First-principles data

compound	symmetry	system	theory	remark	result
YHf$_3$Al$_8$	R3m, #160	-	DFT-r2SCAN	-	mean atoms-in-molecules (AIM) basin volume for Y 15.6 Å^3; mean atoms-in-molecules (AIM) basin volume for Hf 18.3 Å^3; mean atoms-in-molecules (AIM) basin volume for Al 17.9 Å^3
BaCuIn$_2$Ge	I4mm, #107	-	DFT-r2SCAN	-	elastic constant C$_{11}$ 88.5 GPa; elastic constant C$_{12}$ 36.5 GPa; elastic constant C$_{13}$ 37.6 GPa; elastic constant C$_{33}$ 93.9 GPa; elastic constant C$_{44}$ 40.0 GPa; elastic constant C$_{66}$ 36.9 GPa
Tb$_2$Au$_5$F$_{21}$	P$\bar{1}$, #2	-	DFT-r2SCAN	-	valence-band separation E$_{v1}$ − E$_{v2}$ 0.00 eV
K$_3$PaSn$_2$S$_6$	C2/m, #12	nitrogen-for-sulfur substitution, atomic position 4i: 0.26, 0, 0.71	r2SCAN+rVV10 with HSE06 band edges	-	ε(0/1−) − E$_v$ 0.02 eV; E$_c$ − ε(0/1−) 2.04 eV
Ca$_2$FePt$_2$	Immm, #71	-	r2SCAN + SOC	-	m$_{orb}$(Pt) for M ∥ c 0.055 μ_B; m$_{orb}$(Pt) for M ∥ a 0.037 μ_B
CaZn$_6$Al	P4/mmm, #123	-	DFT-r2SCAN	-	zinc 3d occupation number per atom 10; occupied Zn 3d band center relative to the Fermi level -7.50 eV; aluminum 3p occupation number per atom 3.6; occupied Al 3p band center relative to the Fermi level -3.17 eV
SrAlGe	P-6m2	neutral Al vacancy, Al-rich	DFT-r2SCAN	-	defect formation energy (no ionic relaxation) 0.78 eV
LaYCd$_6$	P4/nmm, #129	2:2 superlattice	HISS	doubtful: the k-mesh, or the interpolation on it, may be too coarse	electronic density of states near the Fermi level (within about 0.4 eV) 0.291 states/eV per atom